{"formula": "ZrPdPtZn", "sg": "F-43m", "xc": "DFT (r2SCAN)", "ΔHf [eV per atom]": -0.8}
{"formula": "rhombohedral Y2Fe2Ni15", "sg": "R-3m, rhombohedral", "xc": "DFT (r2SCAN)", "ΔHf [eV per atom]": -0.2}
{"formula": "tetragonal SrMg2As2", "sg": "I4/mmm, tetragonal", "xc": "PET-MAD-S 1.6 (machine-learned potential)", "ΔHf [eV per atom]": -1.0}
{"formula": "La2Rh4ZnGe3", "sg": "P-4m2", "xc": "DFT-PBEsol", "ΔHf [eV per atom]": -0.8}